Simulation summary

DFT-r2SCAN run on cubic SnRh4Mg3 (space group Im-3m) finished: unit-cell volume = 241.4 Å³, number of atoms in the cell = 16, volume per atom = 15.09 Å³
PET-OMAD-S (machine-learned potential) run on inverse spinel Mg2SnO4 (space group Imma) finished: cell volume V (28 atoms) = 325.5 Å³
DFT-PBEsol run on LaAg (space group Pm-3m) finished: unit cell volume = 52.88 Å³, number of atoms in the cell = 2, volume per atom = 26.44 Å³
MS0 run on rhombohedral GaIn3AsSb3 (space group R3m) finished: conventional cell volume (hexagonal axes) = 765.0 Å³, number of formula units Z = 3